SiPb [I-4m2]; PBEsol; volume of the conventional unit cell: 93.25 Å³; number of formula units Z: 2; volume per atom: 23.31 Å³
tetragonal Sc2InN3 [I4/mmm, No. 139]; PBEsol; cell volume: 140.3 Å³; number of atoms in the cell: 12
rhombohedral RbZn2BO3Br2 [R32, No. 155]; SevenNet-0 (machine-learned potential); unit cell volume (hexagonal axes): 664.6 Å³; number of formula units Z: 3
rock-salt hafnium monocarbide [Fm-3m, No. 225]; PBEsol; unit cell volume (8 atoms): 98.51 Å³; volume per atom: 12.31 Å³
orthorhombic La4Pt2SiGe5 [Fmm2, No. 42]; PBEsol; unit cell volume: 1070 Å³; number of atoms in the cell: 48; volume per atom: 22.29 Å³
hexagonal Y2Cu2Se [P-6m2, No. 187]; PBEsol; unit cell volume: 103.8 Å³; number of formula units Z: 1
monoclinic In2SbSe5 [Pm, No. 6]; r²SCAN+rVV10; conventional cell volume (64 atoms): 1759 Å³; volume per atom: 27.49 Å³
triclinic ZnAl2SnN4 [P1, No. 1]; HSE06; unit cell volume: 189.5 Å³; number of atoms in the cell: 16; volume per atom: 11.84 Å³
monoclinic In4Pd6SnPb [C2/m, No. 12]; PET-OMat-S (machine-learned potential); unit cell volume: 453.3 Å³; number of formula units Z: 2; volume per atom: 18.89 Å³
orthorhombic Rb2CuPd2S4 [Fmmm, No. 69]; r²SCAN+rVV10; unit-cell volume: 861.5 Å³; number of atoms in the cell: 36
cadmium metagermanate ilmenite [R-3, No. 148]; r2SCAN; unit cell volume (hexagonal axes, 30 atoms): 339.9 Å³
monoclinic CaMgZn4As4 [P2/m, No. 10]; LDA+U; unit cell volume: 185.3 Å³; number of formula units Z: 1